Computed values

[HSEsol] CaZnF4 in I41/a: formation enthalpy = -3.3 eV/atom
[r²SCAN+rVV10] Tl2GeS3 in #2: energy above the hull (EAH) = 0.0 meV/atom, cohesive energy (E_coh) = 3.50 eV/atom, crystal density = 6.06 g/cm^3, energy of formation including the spin-orbit interaction = -0.447 eV/atom; vs expt.: density 5.83 g/cm³ (triclinic, directly measured density)
[HSE06 hybrid DFT] antiperovskite Co3MgC (remark: doubtful): lowest zone-center optical phonon frequency (negative if imaginary) = 160.4 cm^-1
[r2SCAN meta-GGA] Y7InS5 in #63: number of 4d electrons per yttrium atom in filled states = 2.1, number of 5s electrons per indium atom in filled states = 1.2, indium 5s band centre (filled states only, Fermi level at zero) = -5.66 eV, number of 5p electrons per indium atom in filled states = 2.6, indium 5p band centre (filled states only, Fermi level at zero) = -1.66 eV, number of 3p electrons per sulfur atom in filled states = 4.6
[r²SCAN+SOC] AgMnF4 in #14: μ_orb of Ag (spins ∥ b) = 0.003 Bohr magnetons, μ_orb of Mn (spins ∥ b) = -0.019 Bohr magnetons, orbital magnetic moment of silver with spins along [0.18 0 1] = 0.005 Bohr magnetons, orbital magnetic moment of manganese with spins along [0.18 0 1] = -0.014 Bohr magnetons
[SevenNet-0 (machine-learned potential)] RuPt6Ni in #123: volume = 15 Å³/atom
[r²SCAN+rVV10] C10H18Cl4CoN2O2 in #2: m(Co) = 2.48 Bohr magnetons
[r2SCAN meta-GGA] Dy3Ni6Al2 in #229: unscreened plasma frequency = 2.2 eV, root mean square electron velocity on the Fermi surface = 0.23 ×10⁶ m/s, electronic density of states N(EF) for both spin directions = 0.54 per eV per atom, electron-phonon coupling strength = 0.33, transport e-ph coupling strength (λtr) = 0.30, energy below which phonons contribute 50% of the transport coupling constant λtr = 18 meV